Ba2 O12 Ta3 W1 (space group R-3m)
functional: r²SCAN+U
W–O nearest-neighbor distance: 1.96 Å
Ta–O nearest-neighbor distance: 1.98 Å
Ba–O nearest-neighbor distance: 2.78 Å

Lu6 O12 W1 (space group R-3)
functional: r2SCAN meta-GGA
mean atomic volume: 12.9 Å^3/atom

Cs1 P2 Rb1 Zn2 (space group P-3m1)
functional: SevenNet-0 (machine-learned potential)
elastic constant C44: 10.70 GPa
Poisson's ratio (Hill): 0.278
longitudinal acoustic velocity (polycrystalline average): 3.540 km s⁻¹
transverse sound velocity vt of the polycrystalline aggregate: 1.963 km s⁻¹
Debye temperature (elastic): 215.4 K

NaI·2H2O (space group P-1)
functional: r²SCAN+rVV10
principal EFG component Vzz at the Na site: -0.81 ×10²¹ V/m²
η of the EFG at Na: 0.23
Na quadrupolar coupling constant CQ (absolute value): 2.04 MHz
Na NQR frequency ν_NQR (highest line): 1.03 MHz
principal EFG component Vzz at the I site: 4.06 ×10²¹ V/m²
η of the EFG at I: 0.63

La1 Se1 Sn1 (space group I4/mmm)
functional: HSE06 hybrid DFT
computed Eg (with SOC): 0.00 eV

Y4ScIn (space group P21/m)
functional: r2SCAN meta-GGA
Y 4d PDOS per atom integrated over occupied states: 2.1
occupied Y 4d band centre relative to EF: -1.04 eV
Sc 3d PDOS per atom integrated over occupied states: 1.7
occupied Sc 3d band centre relative to EF: -0.79 eV
In 5s PDOS per atom integrated over occupied states: 1.2
occupied In 5s band centre relative to EF: -5.67 eV

InAlN2 (space group I-42d), -1% uniaxial strain along [001]
functional: DFT (PBEsol)
strain energy: 0.500 meV per atom
longitudinal stress in uniaxial tension (+) or compression (−): -1.145 GPa

SnO2-ZnO-In2O3 glass (molar ratio 70.7:20.7:8.7)
functional: r2SCAN meta-GGA
remark: a learned potential made the glass
ε(0): 13.988

Ag1 P1 Pt3 (space group C2/m)
functional: r2SCAN meta-GGA
Pt 5d contribution to N(EF) in states per eV per Pt atom: 0.25
Ag 4d contribution to N(EF) in states per eV per Ag atom: 0.038
P 3p contribution to N(EF) in states per eV per P atom: 0.29

La6Ge2SbTe3 (space group C2/m)
functional: r²SCAN+rVV10
La 5d PDOS per atom integrated over occupied states: 2.0
La 4f PDOS per atom integrated over occupied states: 0.1
occupied La 4f band centre relative to EF: -1.80 eV
Ge 4s PDOS per atom integrated over occupied states: 1.4
occupied Ge 4s band centre relative to EF: -7.53 eV
Ge 4p PDOS per atom integrated over occupied states: 3.1

Fe1 Li3 O5 Rh1 (space group P-1)
functional: r²SCAN+U
mean atomic volume: 9.0 Å^3/atom

Al1 Ca1 Ga5 Ir1 (space group P4mm)
functional: r2SCAN meta-GGA
computed band gap Eg: 0.00 eV

Ni(IO3)2·2H2O (space group Pbca)
functional: r²SCAN+rVV10
average volume of nickel atoms by Bader partitioning: 8.5 Å^3
average volume of hydrogen atoms by Bader partitioning: 1.7 Å^3
average volume of iodine atoms by Bader partitioning: 17.1 Å^3
average volume of oxygen atoms by Bader partitioning: 15.8 Å^3

Mg1 Ni1 O2 (110) (space group P4/mmm), outermost layer Mg1 Ni1 O2, subsurface Mg1 Ni1 O2
functional: r²SCAN+U
local magnetic moment of the topmost Ni atoms: 1.64 μ_B

Al17 N3 O21 (space group P1), O_{i} center
functional: r²SCAN with HSE06 band edges
remark: further charges may be stable
number of singly occupied orbitals in the +1 charge state: 1
number of singly occupied orbitals in the 0 charge state: 0.00
number of singly occupied orbitals in the -1 charge state: 1
number of singly occupied orbitals in the -2 charge state: 0.00

Hf1 In1 Pd1 (space group P-62c)
functional: r2SCAN meta-GGA
modulus of rigidity (G): 64.7 GPa
E-modulus: 169 GPa
Poisson coefficient: 0.30
crystal density: 11.6 g cm⁻³
bulk modulus B: 141 GPa
universal elastic anisotropy index: 0.35

delafossite silver aluminate (space group R-3m), Ni_{Al} center, 1 in every 7 substituted
functional: r2SCAN meta-GGA
total magnetic moment per cell: 1 μ_B
largest single-site spin moment (m_max): 1.056 μ_B

KCoCl3 (space group P63/mmc)
functional: r²SCAN+U
E_above_hull: 22 meV per atom
crystal density: 2.75 g cm⁻³

Bi1 Sc1 Te3 (space group R3m)
functional: r²SCAN+rVV10
lattice thermal conductivity κa at room temperature from r2SCAN BTE calculations: 3.03 W/(m·K)
phonon thermal conductivity along b at room temperature from r²SCAN Boltzmann transport calculations: 3.03 W/(m·K)
lattice thermal conductivity κL in the c direction at room temperature from the phonon BTE with the r2SCAN functional: 0.98 W/(m·K)
phonon mean free path at 50% cumulative lattice thermal conductivity at room temperature (BTE, r2SCAN): 36.5 nm
lattice contribution to the thermal conductivity at room temperature (directional average, single isotope per element, r2SCAN + BTE): 2.37 W/(m·K)
four-phonon contribution to the total scattering rate of heat-carrying phonons at room temperature (BTE, r2SCAN): 7.5 %

Be1 Mg7 S6 Se2 (space group P3m1)
functional: PET-MAD-S 1.6 (machine-learned potential)
E_f: -1.51 eV atom⁻¹

Ba1 La4 S5 (space group C2/m)
functional: r²SCAN+rVV10
La–S nearest-neighbor distance: 2.92 Å
Ba–S nearest-neighbor distance: 3.06 Å

C10H6Cl2N2S2 (space group P-1)
functional: r²SCAN+rVV10
S 3p PDOS per atom integrated over occupied states: 3.8
normalized first moment of the occupied S 3p projected density of states about the VBM: -3.54 eV
Cl 3p PDOS per atom integrated over occupied states: 5.1
normalized first moment of the occupied Cl 3p projected density of states about the VBM: -2.94 eV

NiAuZn3 (space group P21/m)
functional: r2SCAN meta-GGA
mean Bader charge on nickel atoms: -0.21 e
mean Bader charge on gold atoms: -0.66 e
mean Bader charge on zinc atoms: 0.29 e

As2 B3 In1 N2 (space group P3m1)
functional: PET-MAD-S 1.6 (machine-learned potential)
remark: without LO-TO splitting
top zone-centre optical mode: 952 cm⁻¹

Nb14 S5 (space group Pnma)
functional: r2SCAN meta-GGA
E_f: -0.65 eV atom⁻¹

Cd3 Mg2 Se3 Te3 Zn1 (space group Cm)
functional: DFT (PBEsol)
remark: without LO-TO splitting
top zone-centre optical mode: 238 cm⁻¹

Ni6Ga3SiAs2 (space group Pmn21)
functional: r2SCAN meta-GGA
net magnetization: 0.00 μ_B/atom

Fe1 Hg8 Te12 Zn3 (10-1) (space group P1)
functional: r²SCAN+rVV10
E_surf: 0.40 J m⁻²

Cu2ZnSiTe3S (space group Cm)
functional: r2SCAN meta-GGA
net magnetization: 0.00 μ_B/atom

barium nickelate (space group P63mc), biaxially strained by +1% in the (0001) plane
functional: WC
computed minimum vertical band gap: 1.275 eV

Ga1 Mg1 Rh1 (space group I4mm)
functional: r2SCAN meta-GGA
σ_abs/V for a small spherical nanoparticle in water at λ = 400–700 nm: 15 μm²/μm³
σ_abs/V for a small spherical nanoparticle in water at λ = 700–1350 nm: 7.5 μm²/μm³

AgAuAl (space group Cmcm)
functional: r2SCAN meta-GGA
Ag 4d PDOS per atom integrated over occupied states: 9.8
occupied Ag 4d band centre relative to EF: -5.30 eV
Au 5d PDOS per atom integrated over occupied states: 9.6
occupied Au 5d band centre relative to EF: -5.60 eV
Al 3p PDOS per atom integrated over occupied states: 2.5
occupied Al 3p band centre relative to EF: -4.59 eV